Computed values

Within PET-OMat-S (machine-learned potential), Si2CGe (P-4m2) is found to have a volume of the unit cell of 61.41 Å³ and a number of formula units Z of 1. Mn3O4 (I4_1/amd, #141) was studied in r2SCAN, where its volume of the unit cell (Z = 4) equals 311.4 Å³. In4S4SeTe (Cm, #8) was studied in r²SCAN+D3(BJ), where its unit cell volume equals 492.7 Å³ and its number of formula units Z equals 2. CuMoPtTa (Pmmm, #47) was studied in BEEF-vdW, where its volume of the conventional unit cell (4 atoms) equals 61.69 Å³ and its volume per atom equals 15.42 Å³. Fe4Co3MnB4 (Amm2) was studied in PBEsol, where its unit-cell volume (24 atoms) equals 205.1 Å³ and its volume per atom equals 8.547 Å³. Within r2SCAN, Eu2MgVO6 (C2/m) is found to have a cell volume V (Z = 2) of 227.4 Å³. Within r2SCAN, chalcopyrite As2CdSn is found to have a cell volume (Z = 4) of 454.1 Å³. Ge4InPt3Sr2 (P-4m2, #115) was studied in r2SCAN, where its cell volume V equals 205.4 Å³, its number of formula units Z equals 1 and its volume per atom equals 20.54 Å³. Within PBEsol, Cr3HfN4 (Pm-3m, #221) (remark: not the ground state) is found to have a unit cell volume (Z = 1) of 76.34 Å³ and a volume per atom of 9.543 Å³. Within PBEsol, Al4NiRh (P3m1, #156) is found to have a unit cell volume of 84.63 Å³, a number of atoms in the cell of 6 and a volume per atom of 14.11 Å³. Within PBEsol, CrRhTa2V2 (P-1, #2) is found to have a volume of the conventional unit cell (Z = 2) of 172.9 Å³. AuGaMg2Sr (I4mm, #107) was studied in r2SCAN, where its conventional cell volume equals 238.8 Å³ and its number of atoms in the cell equals 10. GeSnTe2 (Cm, #8) was studied in PBE, where its unit cell volume equals 737.8 Å³ and its number of formula units Z equals 6. ordered Al0.625Ga0.375N (C222, #21) was studied in PBEsol, where its unit cell volume equals 279.0 Å³ and its number of atoms in the cell equals 32. C24H16S2 (P2_1, #4) was studied in rVV10, where its volume of the unit cell equals 838.0 Å³ and its number of formula units Z equals 2. BNiTa (Cmcm, #63) was studied in optB88-vdW, where its conventional cell volume (12 atoms) equals 134.3 Å³ and its volume per atom equals 11.20 Å³.